Calculated properties

Within DFT-r2SCAN, CuZr5S10 (space group P1) is found to have a shear modulus of 26.6 GPa, a Young's modulus of 66.1 GPa, a Poisson ratio of 0.24, a density of 3.94 g/cm³, a hydrostatic bulk modulus of 36.8 GPa and a universal anisotropy index of 3.7.
Na<sub>3</sub>Mn<sub>2</sub>SbO<sub>6</sub> (space group C2/m) was studied in r²SCAN+U, where its shear modulus equals 59 GPa and its Young's modulus equals 148 GPa.
Sc<sub>2</sub>IrAl<sub>3</sub> (space group P6<sub>3</sub>/mmc) was studied in DFT-r2SCAN, where its shear modulus equals 94.4 GPa, its Young's modulus equals 228 GPa, its Poisson ratio equals 0.21, its density equals 5.90 g/cm³, its hydrostatic bulk modulus equals 129 GPa and its universal anisotropy index equals 0.10.
ZrNbS<sub>3</sub> (space group P2<sub>1</sub>/m) was studied in DFT-r2SCAN, where its shear modulus equals 46 GPa and its Young's modulus equals 116 GPa.
Within r²SCAN+U, FeTiO<sub>3</sub> (space group P1) is found to have a shear modulus of 66.6 GPa, a Young's modulus of 178 GPa, a Poisson ratio of 0.34, a density of 4.74 g/cm³, a hydrostatic bulk modulus of 182 GPa and a universal anisotropy index of 0.30. In experiments on FeTiO3 (ilmenite, R-3), the bulk modulus is 177 GPa (isothermal, K' fixed at 4, high-pressure X-ray diffraction). In experiments on FeTiO3 (rhombohedral, R-3), the density is 4.72 g/cm³ (298 K).
Within r²SCAN+U, Sr<sub>3</sub>Mn<sub>2</sub>O<sub>8</sub> (space group R-3m) is found to have a shear modulus of 40.1 GPa, a Young's modulus of 105 GPa, a Poisson ratio of 0.31, a density of 4.66 g/cm³, a hydrostatic bulk modulus of 89.4 GPa and a universal anisotropy index of 0.30.
Within r²SCAN+rVV10, Mg2ZnTe3 (space group Pnnm) is found to have a shear modulus of 14 GPa and a Young's modulus of 38 GPa.
Co<sub>3</sub>Zn (space group Pm-3m) was studied in DFT-r2SCAN, where its shear modulus equals 64 GPa and its Young's modulus equals 171 GPa.
Within r²SCAN+rVV10, BiRhTe (space group P2<sub>1</sub>3) is found to have a shear modulus of 61 GPa and a Young's modulus of 155 GPa.
NdPtGa (space group Pnma) was studied in DFT-r2SCAN, where its shear modulus equals 29.3 GPa, its Young's modulus equals 80.8 GPa, its Poisson ratio equals 0.38, its density equals 10.9 g/cm³, its hydrostatic bulk modulus equals 108 GPa and its universal anisotropy index equals 0.70.
Within DFT-r2SCAN, RuIr<sub>5</sub>Ga<sub>6</sub> (space group Immm) is found to have a shear modulus of 95.9 GPa, a Young's modulus of 254 GPa, a Poisson ratio of 0.33, a density of 14.9 g/cm³, a hydrostatic bulk modulus of 245 GPa and a universal anisotropy index of 0.07.
ScNbCo<sub>2</sub>Bi<sub>2</sub> (space group Pmn2<sub>1</sub>) was studied in DFT-r2SCAN, where its shear modulus equals 67.5 GPa, its Young's modulus equals 172 GPa, its Poisson ratio equals 0.27, its density equals 9.82 g/cm³, its hydrostatic bulk modulus equals 125 GPa and its universal anisotropy index equals 0.23.
Within DFT-r2SCAN, cubic perovskite BaFeO<sub>3</sub> is found to have a shear modulus of 99 GPa and a Young's modulus of 246 GPa.
Y(SeO<sub>4</sub>)F (space group C2/m) was studied in DFT-r2SCAN, where its shear modulus equals 30.5 GPa, its Young's modulus equals 80.6 GPa, its Poisson ratio equals 0.32, its density equals 4.04 g/cm³, its hydrostatic bulk modulus equals 73.8 GPa and its universal anisotropy index equals 2.6.
Within DFT-r2SCAN, CaCo<sub>6</sub>P<sub>4</sub> (space group P-6m2) is found to have a shear modulus of 106 GPa, a Young's modulus of 269 GPa, a Poisson ratio of 0.26, a density of 6.72 g/cm³, a hydrostatic bulk modulus of 190 GPa and a universal anisotropy index of 0.08.
Li6Sr3Ta2O11 (space group Pmma) was studied in DFT-r2SCAN, where its shear modulus equals 58.6 GPa, its Young's modulus equals 148 GPa, its Poisson ratio equals 0.26, its density equals 5.47 g/cm³, its hydrostatic bulk modulus equals 102 GPa and its universal anisotropy index equals 0.11.
Within r²SCAN+U, Sr<sub>3</sub>Fe<sub>2</sub>GaO<sub>9</sub> (space group P-3m1) is found to have a shear modulus of 93.5 GPa, a Young's modulus of 233 GPa, a Poisson ratio of 0.25, a density of 5.72 g/cm³, a hydrostatic bulk modulus of 153 GPa and a universal anisotropy index of 0.07.
CaFe<sub>4</sub>(PO<sub>4</sub>)<sub>4</sub> (space group P1) was studied in r²SCAN+U, where its shear modulus equals 11.7 GPa, its Young's modulus equals 28.0 GPa, its Poisson ratio equals 0.19, its density equals 2.78 g/cm³, its hydrostatic bulk modulus equals 13.2 GPa and its universal anisotropy index equals 4.9.
LaRhZn (space group Pnma) was studied in DFT-r2SCAN, where its shear modulus equals 27.3 GPa, its Young's modulus equals 74.2 GPa, its Poisson ratio equals 0.36, its density equals 8.25 g/cm³, its hydrostatic bulk modulus equals 86.7 GPa and its universal anisotropy index equals 0.44.
Within DFT-r2SCAN, Sc<sub>6</sub>P<sub>2</sub>S (space group P2<sub>1</sub>/c) is found to have a shear modulus of 46.5 GPa, a Young's modulus of 117 GPa, a Poisson ratio of 0.25, a density of 3.36 g/cm³, a hydrostatic bulk modulus of 73.9 GPa and a universal anisotropy index of 1.3.
Hf<sub>3</sub>Rh<sub>2</sub>PdGaAl<sub>2</sub> (space group Amm2) was studied in DFT-r2SCAN, where its shear modulus equals 58.4 GPa, its Young's modulus equals 157 GPa, its Poisson ratio equals 0.34, its density equals 10.6 g/cm³, its hydrostatic bulk modulus equals 160 GPa and its universal anisotropy index equals 2.2.
Within DFT-r2SCAN, Mg<sub>2</sub>MnTiN<sub>4</sub> (space group P2/m) is found to have a shear modulus of 171 GPa, a Young's modulus of 407 GPa, a Poisson ratio of 0.19, a density of 4.57 g/cm³, a hydrostatic bulk modulus of 215 GPa and a universal anisotropy index of 0.08.
Within r²SCAN+rVV10, MgBe2Te3 (space group Cc) is found to have a shear modulus of 27 GPa and a Young's modulus of 69 GPa.
TbH2Br (space group R-3m) was studied in r²SCAN+rVV10, where its shear modulus equals 25.4 GPa, its Young's modulus equals 62.9 GPa, its Poisson ratio equals 0.24, its density equals 6.37 g/cm³, its hydrostatic bulk modulus equals 33.5 GPa and its universal anisotropy index equals 4.5.
La2Cu4GaAl (space group P-3m1) was studied in DFT-r2SCAN, where its shear modulus equals 18.7 GPa, its Young's modulus equals 52.1 GPa, its Poisson ratio equals 0.39, its density equals 6.63 g/cm³, its hydrostatic bulk modulus equals 77.5 GPa and its universal anisotropy index equals 9.1.
Within DFT-r2SCAN, KPb<sub>4</sub>B<sub>3</sub>N<sub>6</sub> (space group Im-3m) is found to have a shear modulus of 37 GPa and a Young's modulus of 96 GPa.
Sr2Al2SiO7 (space group P-421m) was studied in DFT-r2SCAN, where its shear modulus equals 57 GPa and its Young's modulus equals 146 GPa.
Within r²SCAN+rVV10, C<sub>8</sub>H<sub>11</sub>N<sub>4</sub>NaO<sub>8</sub> (space group P-1) is found to have a shear modulus of 8.8 GPa, a Young's modulus of 23.5 GPa, a Poisson ratio of 0.34, a density of 1.81 g/cm³, a hydrostatic bulk modulus of 22.8 GPa and a universal anisotropy index of 4.8.
Ti<sub>8</sub>FeRh<sub>3</sub> (space group P4/mmm) was studied in DFT-r2SCAN, where its shear modulus equals 79.2 GPa, its Young's modulus equals 200 GPa, its Poisson ratio equals 0.26, its density equals 6.91 g/cm³ and its hydrostatic bulk modulus equals 141 GPa.
Y<sub>2</sub>AgAu<sub>3</sub>Ga<sub>4</sub> (space group P-4m2) was studied in DFT-r2SCAN, where its shear modulus equals 30.2 GPa, its Young's modulus equals 82.8 GPa, its Poisson ratio equals 0.37, its density equals 9.82 g/cm³, its hydrostatic bulk modulus equals 107 GPa and its universal anisotropy index equals 0.32.
SrCa<sub>3</sub>Ge<sub>2</sub> (space group Pmc2<sub>1</sub>) was studied in DFT-r2SCAN, where its shear modulus equals 23.5 GPa, its Young's modulus equals 58.2 GPa, its Poisson ratio equals 0.24, its density equals 3.35 g/cm³, its hydrostatic bulk modulus equals 37.0 GPa and its universal anisotropy index equals 0.16.
Within DFT-r2SCAN, Pb2MgReO6 (space group Fm-3m) is found to have a shear modulus of 65.6 GPa, a Young's modulus of 171 GPa, a Poisson ratio of 0.30, a density of 9.54 g/cm³, a hydrostatic bulk modulus of 146 GPa and a universal anisotropy index of 0.11.